Computed values

Q: What does r2SCAN meta-GGA give for BaSr2Ag2 (space group P4/mbm, no. 127)?
A: The luminous transmittance of a 10 nm thick film is 41 %, the energy width ΔE of the hyperbolic window is 0.00 eV and the average interband contribution to Im(ε) in the 800–2500 nm range is 32.

Task: estimate the r2SCAN meta-GGA result for hexagonal close-packed Zn.
Answer: luminous transmittance of a 10 nm thick film 6 %, energy width ΔE of the hyperbolic window 0.24 eV and average interband contribution to Im(ε) in the 800–2500 nm range 12

Q: What does r2SCAN meta-GGA give for Ba2LaTeO6 (space group I4/m, no. 87)?
A: The luminous transmittance of a 10 nm thick film is 96 %, the energy width ΔE of the hyperbolic window is 0.00 eV and the average interband contribution to Im(ε) in the 800–2500 nm range is 0.00.

Task: estimate the r2SCAN meta-GGA result for CaThH4 (space group P4/mmm, no. 123).
Answer: luminous transmittance of a 10 nm thick film 67 %, energy width ΔE of the hyperbolic window 0.00 eV and average interband contribution to Im(ε) in the 800–2500 nm range 13

Q: What does r2SCAN meta-GGA give for BiSc2WO8 (space group Cmmm, no. 65)?
A: The luminous transmittance of a 10 nm thick film is 78 %, the energy width ΔE of the hyperbolic window is 0.99 eV and the average interband contribution to Im(ε) in the 800–2500 nm range is 0.01.

Q: What does r2SCAN meta-GGA give for Tl2Ag2F7 (space group Cmmm)?
A: The luminous transmittance of a 10 nm thick film is 83 %, the energy width ΔE of the hyperbolic window is 0.79 eV and the average interband contribution to Im(ε) in the 800–2500 nm range is 0.34.

Task: estimate the r²SCAN+U+rVV10 result for Cs2TlCu2Cl6 (space group C2/m).
Answer: luminous transmittance of a 10 nm thick film 92 %, energy width ΔE of the hyperbolic window 0.33 eV and average interband contribution to Im(ε) in the 800–2500 nm range 2.3

Task: estimate the r2SCAN meta-GGA result for LaSnOS2 (space group P4/nmm).
Answer: luminous transmittance of a 10 nm thick film 61 %, energy width ΔE of the hyperbolic window 0.87 eV and average interband contribution to Im(ε) in the 800–2500 nm range 1.7

Q: What does r2SCAN meta-GGA give for La3Cu2S6 (space group I4/mmm, no. 139)?
A: The luminous transmittance of a 10 nm thick film is 71 %, the energy width ΔE of the hyperbolic window is 0.78 eV and the average interband contribution to Im(ε) in the 800–2500 nm range is 0.24.

Task: estimate the r2SCAN meta-GGA result for Ba3YSb2O9 (space group P-3m1, no. 164).
Answer: luminous transmittance of a 10 nm thick film 88 %, energy width ΔE of the hyperbolic window 0.85 eV and average interband contribution to Im(ε) in the 800–2500 nm range 0.00

Q: What does r²SCAN+rVV10 give for TaRuS4 (space group Amm2, no. 38)?
A: The luminous transmittance of a 10 nm thick film is 33 %, the energy width ΔE of the hyperbolic window is 0.19 eV and the average interband contribution to Im(ε) in the 800–2500 nm range is 2.8.

Q: What does r2SCAN meta-GGA give for MgAg3 (space group P63/mmc)?
A: The luminous transmittance of a 10 nm thick film is 43 %, the energy width ΔE of the hyperbolic window is 0.00 eV and the average interband contribution to Im(ε) in the 800–2500 nm range is 24.

Task: estimate the r2SCAN meta-GGA result for SrGe2 (space group R-3m, no. 166).
Answer: luminous transmittance of a 10 nm thick film 22 %, energy width ΔE of the hyperbolic window 0.13 eV and average interband contribution to Im(ε) in the 800–2500 nm range 3.3

Q: What does r2SCAN meta-GGA give for MgCu2P2 (space group P-3m1, no. 164)?
A: The luminous transmittance of a 10 nm thick film is 74 %, the energy width ΔE of the hyperbolic window is 0.42 eV and the average interband contribution to Im(ε) in the 800–2500 nm range is 21.

Q: What does r2SCAN meta-GGA give for Ba4SrAu4 (space group C2/m, no. 12)?
A: The luminous transmittance of a 10 nm thick film is 56 %, the energy width ΔE of the hyperbolic window is 0.00 eV and the average interband contribution to Im(ε) in the 800–2500 nm range is 26.

Task: estimate the r2SCAN meta-GGA result for LaSc2S3 (space group P-3m1, no. 164).
Answer: luminous transmittance of a 10 nm thick film 79 %, energy width ΔE of the hyperbolic window 0.00 eV and average interband contribution to Im(ε) in the 800–2500 nm range 9.9

Q: What does r²SCAN+rVV10 give for CaLaY2Se4 (space group P2/m, no. 10)?
A: The luminous transmittance of a 10 nm thick film is 79 %, the energy width ΔE of the hyperbolic window is 0.00 eV and the average interband contribution to Im(ε) in the 800–2500 nm range is 10.